## Ni8RuSe8 in Fm-3m
r2SCAN meta-GGA results
E_hull: 0.0 meV atom⁻¹
E_coh: 4.10 eV/atom
density of states at the Fermi level: 0.87 per eV per atom
bare electronic specific heat coefficient γ: 34.8 mJ/(mol K²)
D_calc: 7.01 g cm⁻³

## PdAuSe2 in R-3m
r2SCAN meta-GGA results
E_hull: 86 meV atom⁻¹
E_coh: 3.32 eV/atom
density of states at the Fermi level: 0.52 per eV per atom
bare electronic specific heat coefficient γ: 4.88 mJ/(mol K²)
D_calc: 8.26 g cm⁻³
DFT+SOC formation energy: -0.163 eV/atom

## Ca3Pt3Si in C2/m
r2SCAN meta-GGA results
E_hull: 54 meV atom⁻¹
E_coh: 4.99 eV/atom
density of states at the Fermi level: 0.38 per eV per atom
bare electronic specific heat coefficient γ: 6.23 mJ/(mol K²)
D_calc: 8.05 g cm⁻³
DFT+SOC formation energy: -0.966 eV/atom

## K2ScUS4 in P2/m
r2SCAN meta-GGA results
E_hull: 21 meV atom⁻¹
E_coh: 4.78 eV/atom
bare electronic specific heat coefficient γ: 2.56 mJ/(mol K²)
D_calc: 4.04 g cm⁻³
DFT+SOC formation energy: -1.893 eV/atom

## Ca2PtCu in P2_1/m
r2SCAN meta-GGA results
E_hull: 9 meV atom⁻¹
E_coh: 4.06 eV/atom
density of states at the Fermi level: 0.33 per eV per atom
bare electronic specific heat coefficient γ: 3.12 mJ/(mol K²)
D_calc: 6.09 g cm⁻³
DFT+SOC formation energy: -0.595 eV/atom

## FePd2Se6 in C2/m
r²SCAN+rVV10 results
E_hull: 67 meV atom⁻¹
E_coh: 3.60 eV/atom
density of states at the Fermi level: 0.27 per eV per atom
bare electronic specific heat coefficient γ: 5.76 mJ/(mol K²)
D_calc: 6.43 g cm⁻³

## YPd2Ga2 in I4/mmm
r2SCAN meta-GGA results
E_hull: 32 meV atom⁻¹
E_coh: 4.42 eV/atom
density of states at the Fermi level: 0.66 per eV per atom
bare electronic specific heat coefficient γ: 7.75 mJ/(mol K²)
D_calc: 8.05 g cm⁻³

## Ca3Ru in Cmcm
r²SCAN+rVV10 results
E_hull: 149 meV atom⁻¹
E_coh: 3.19 eV/atom
density of states at the Fermi level: 0.56 per eV per atom
bare electronic specific heat coefficient γ: 5.28 mJ/(mol K²)
D_calc: 3.15 g cm⁻³

## La2Zn2Al in Cmmm
r2SCAN meta-GGA results
E_hull: 47 meV atom⁻¹
E_coh: 3.26 eV/atom
density of states at the Fermi level: 0.94 per eV per atom
bare electronic specific heat coefficient γ: 11.05 mJ/(mol K²)
D_calc: 5.92 g cm⁻³

## Mg2PdAg5 in Pbam
r2SCAN meta-GGA results
E_hull: 27 meV atom⁻¹
E_coh: 2.95 eV/atom
density of states at the Fermi level: 0.31 per eV per atom
bare electronic specific heat coefficient γ: 5.84 mJ/(mol K²)
D_calc: 8.49 g cm⁻³

## ordered Ba0.5Ca0.5Pd2 in F-43m
r2SCAN meta-GGA results
E_hull: 47 meV atom⁻¹
E_coh: 4.06 eV/atom
density of states at the Fermi level: 0.31 per eV per atom
bare electronic specific heat coefficient γ: 2.22 mJ/(mol K²)
D_calc: 8.26 g cm⁻³

## Cr2IrAl2B2 in Cmmm
r2SCAN meta-GGA results
E_hull: 24 meV atom⁻¹
E_coh: 5.40 eV/atom
density of states at the Fermi level: 0.27 per eV per atom
bare electronic specific heat coefficient γ: 4.48 mJ/(mol K²)
D_calc: 8.42 g cm⁻³
DFT+SOC formation energy: -0.588 eV/atom

## Ba3NbP4 in Pnma
r²SCAN+rVV10 results
E_hull: 59 meV atom⁻¹
E_coh: 4.61 eV/atom
density of states at the Fermi level: 0.12 per eV per atom
bare electronic specific heat coefficient γ: 2.32 mJ/(mol K²)
D_calc: 4.53 g cm⁻³

## LaCoAl4 in Cmcm
r2SCAN meta-GGA results
E_hull: 51 meV atom⁻¹
E_coh: 4.29 eV/atom
density of states at the Fermi level: 0.37 per eV per atom
bare electronic specific heat coefficient γ: 5.22 mJ/(mol K²)
D_calc: 4.61 g cm⁻³
observed: LaCoAl4 (orthorhombic, Pmma): density = 4.61 g/cm³

## Co4PdGa5 in P4/mmm
r2SCAN meta-GGA results
E_hull: 28 meV atom⁻¹
E_coh: 3.97 eV/atom
density of states at the Fermi level: 0.34 per eV per atom
bare electronic specific heat coefficient γ: 8.1 mJ/(mol K²)
D_calc: 9.37 g cm⁻³

## CaAg2Sn in Fm-3m
r2SCAN meta-GGA results
E_hull: 89 meV atom⁻¹
E_coh: 3.11 eV/atom
density of states at the Fermi level: 0.21 per eV per atom
bare electronic specific heat coefficient γ: 2.00 mJ/(mol K²)
D_calc: 7.24 g cm⁻³
DFT+SOC formation energy: -0.335 eV/atom

## Zr3Rh4In in Pmma
r2SCAN meta-GGA results
E_hull: 56 meV atom⁻¹
E_coh: 5.96 eV/atom
density of states at the Fermi level: 0.67 per eV per atom
bare electronic specific heat coefficient γ: 12.56 mJ/(mol K²)
D_calc: 9.56 g cm⁻³

## ScMg2Pd2Zn in Pmc2_1
r2SCAN meta-GGA results
E_hull: 42 meV atom⁻¹
E_coh: 3.45 eV/atom
density of states at the Fermi level: 0.51 per eV per atom
bare electronic specific heat coefficient γ: 7.26 mJ/(mol K²)
D_calc: 5.78 g cm⁻³

## Ba2Te2Se5 in Imma
r²SCAN+rVV10 results
E_hull: 130 meV atom⁻¹
E_coh: 3.55 eV/atom
density of states at the Fermi level: 0.22 per eV per atom
bare electronic specific heat coefficient γ: 4.68 mJ/(mol K²)
D_calc: 4.87 g cm⁻³
DFT+SOC formation energy: -0.995 eV/atom

## RhPd6Pt in P4/mmm
r2SCAN meta-GGA results
E_hull: 38 meV atom⁻¹
E_coh: 4.44 eV/atom
density of states at the Fermi level: 1.24 per eV per atom
bare electronic specific heat coefficient γ: 23.28 mJ/(mol K²)
D_calc: 13.05 g cm⁻³
DFT+SOC formation energy: 0.022 eV/atom

## AgPt2O6 in P-31m
r2SCAN meta-GGA results
E_hull: 107 meV atom⁻¹
E_coh: 3.84 eV/atom
density of states at the Fermi level: 0.59 per eV per atom
bare electronic specific heat coefficient γ: 12.60 mJ/(mol K²)
D_calc: 9.31 g cm⁻³
DFT+SOC formation energy: -0.391 eV/atom

## SrAgAuIn in R3m
r2SCAN meta-GGA results
E_hull: 79 meV atom⁻¹
E_coh: 3.10 eV/atom
density of states at the Fermi level: 0.44 per eV per atom
bare electronic specific heat coefficient γ: 4.16 mJ/(mol K²)
D_calc: 8.17 g cm⁻³
DFT+SOC formation energy: -0.484 eV/atom

## CaPdGe2 in Immm
r2SCAN meta-GGA results
E_hull: 29 meV atom⁻¹
E_coh: 4.13 eV/atom
density of states at the Fermi level: 0.34 per eV per atom
bare electronic specific heat coefficient γ: 3.24 mJ/(mol K²)
D_calc: 6.12 g cm⁻³

## Ti2MnPtSb2 in R3m
r2SCAN meta-GGA results
E_hull: 11 meV atom⁻¹
E_coh: 4.53 eV/atom
density of states at the Fermi level: 0.31 per eV per atom
bare electronic specific heat coefficient γ: 4.44 mJ/(mol K²)
D_calc: 8.48 g cm⁻³
DFT+SOC formation energy: -0.625 eV/atom